ZrNbSe4 (space group P2/m) was studied in optB86b-vdW, where its cell volume (Z = 1) equals 138.7 Å³.

Within HSE06, Ca<sub>2</sub>AuZn<sub>2</sub> (space group Immm, No. 71) is found to have a unit cell volume of 233.0 Å³ and a number of atoms in the cell of 10.

CoGeN<sub>2</sub> (space group P6<sub>3</sub>/mmc, No. 194) was studied in vdW-DF2, where its cell volume V (Z = 2) equals 91.30 Å³ and its volume per atom equals 11.41 Å³.

NiScRhO5 (space group P21/c) was studied in r2SCAN+U, where its unit-cell volume equals 348.8 Å³, its number of atoms in the cell equals 32 and its volume per atom equals 10.90 Å³.

Within PBEsol, Au<sub>5</sub>Ag<sub>6</sub>Ga (space group Immm, No. 71) is found to have a cell volume V of 400.5 Å³, a number of atoms in the cell of 24 and a volume per atom of 16.69 Å³.

CdZn<sub>3</sub>S<sub>4</sub> (space group Pm, No. 6) was studied in SevenNet-0 (machine-learned potential), where its conventional cell volume equals 173.1 Å³, its number of formula units Z equals 1 and its volume per atom equals 21.64 Å³.

Within EAM (force field), Mg4Al (space group Immm) is found to have a cell volume (10 atoms) of 215.3 Å³.

YCuW₂O₈ (space group P1̄) was studied in HSE06, where its unit cell volume (12 atoms) equals 156.0 Å³.